With r2SCAN, we obtain for Hf2Ir3Si (R-3m, rhombohedral) an Ir–Si nearest-neighbor distance of 2.48 Å and a Hf–Ir nearest-neighbor distance of 2.85 Å.

With r2SCAN, we obtain for ErNi4P2 (P42/mnm) a Ni–P nearest-neighbor distance of 2.28 Å and an Er–P nearest-neighbor distance of 2.78 Å.

With r2SCAN, we obtain for Pd5Pt6Al (Cmmm) a Pd–Pt nearest-neighbor distance of 2.70 Å, a Pt–Al nearest-neighbor distance of 2.71 Å and a distance between nearest palladium atoms of 2.75 Å.

Calculations on ordered Ta0.1875Nb0.8125 (Amm2, orthorhombic) with r2SCAN yield a distance between nearest niobium atoms of 2.85 Å and a Ta–Nb nearest-neighbor distance of 2.86 Å.